Formula	Symmetry	System	Functional	Result
rhombohedral Ag2HfWO6	R3	-	SevenNet-l3i5 (machine-learned potential)	lowest optical phonon at the zone centre (negative if imaginary) 61.23 cm⁻¹
rhombohedral Al5P2As2Sb	R3m	-	PET-MAD-S 1.6 (machine-learned potential)	lowest optical phonon at the zone centre (negative if imaginary) 48.41 cm⁻¹
Y2ZrScP2	Immm	+1.6% biaxial strain in the (001) plane, other dimensions held	HSE06	lowest optical phonon at the zone centre (negative if imaginary) 122.6 cm⁻¹
tetragonal CsCaP	P4/nmm	external pressure of 8 GPa	PBEsol	lowest optical phonon at the zone centre (negative if imaginary) 67.22 cm⁻¹
BaTiS3	C2/m	-	PBEsol	lowest optical phonon at the zone centre (negative if imaginary) -105.6 cm⁻¹
rhombohedral HgZn4SSe4	R3m	(10-10)-plane biaxial strain: +1%	PBEsol	lowest optical phonon at the zone centre (negative if imaginary) 22.46 cm⁻¹
1T-HfS2	P-3m1	at 2 GPa	r2SCAN+D3(BJ)	lowest optical phonon at the zone centre (negative if imaginary) 164.8 cm⁻¹
monoclinic Ba2TcH7	Cm	-	PBEsol	lowest optical phonon at the zone centre (negative if imaginary) 58.70 cm⁻¹
CdIn2GeO6	R3	-	MACE-MPA-0 (machine-learned potential)	lowest optical phonon at the zone centre (negative if imaginary) 92.61 cm⁻¹
orthorhombic La3CuZn2CdSi2	Amm2	-	PET-MAD-S 1.6 (machine-learned potential)	lowest optical phonon at the zone centre (negative if imaginary) 55.48 cm⁻¹
tetragonal Cs2K2OAt2	I4/mmm	-	r2SCAN	lowest optical phonon at the zone centre (negative if imaginary) 27.07 cm⁻¹; mean electronic relative permittivity 3.087; long-wavelength refractive index (mean over directions) 1.757
orthorhombic LaReSi2	Cmcm	-	PBEsol	lowest optical phonon at the zone centre (negative if imaginary) 72.16 cm⁻¹
monoclinic MgZnHg4Se4Te2	Cm	external pressure of 4 GPa	PBEsol	lowest optical phonon at the zone centre (negative if imaginary) 12.44 cm⁻¹
trigonal In3Ga3P4Sb2	P3m1	-	PET-OMat-S (machine-learned potential)	lowest optical phonon at the zone centre (negative if imaginary) 27.20 cm⁻¹
tetragonal WZnAl2	I-4m2	-	HISS	lowest optical phonon at the zone centre (negative if imaginary) 148.2 cm⁻¹
tetragonal SnCl4	I-42m	-	PET-OMAD-S+D3(BJ) (machine-learned potential)	lowest optical phonon at the zone centre (negative if imaginary) 67.70 cm⁻¹